DFT results

At the hybrid DFT (HSE06) level, C₁₂H₂₅NO₅ (space group P1) shows a calculated least direct gap of 6.69 eV and a calculated band gap with spin-orbit coupling of 6.51 eV.
Experiment gives AuSn (P63/mmc) a resistivity of 10 μΩ cm (nickel arsenide structure, 298 K, approximate) and a resistivity of 8 μΩ cm (298 K). At the DFT (PBEsol) level, delta-AuSn shows a lowest optical phonon at the zone centre (negative if imaginary) of 53.38 cm⁻¹, a resistivity from phonons at 300 K (in the basal plane) of 9.799 μΩ cm, a resistivity from phonons at 300 K (along c) of 13.67 μΩ cm, an electron-phonon coupling constant λ of 0.485 and an electrons' mean free path at 300 K of 10.58 nm.
According to DFT (r2SCAN), a dilute O-for-N substitution (O(N)) in eta-Mo₃Fe₃N (space group Fd3̄m) (remark: with a chemical potential of -1.09 eV for the replaced atom) has a heat of solution from its element of -1.78 eV.
According to r2SCAN+U, NaMgVCl₆ (space group P3̄1c) has an energy above hull of 0.0 meV/atom and a density of 2.46 g/cm³.